First-principles data

Task: estimate the DD-RSH-CAM result for orthorhombic distrontium germanide.
Answer: theoretical band gap by DD-RSH-CAM 0.75 eV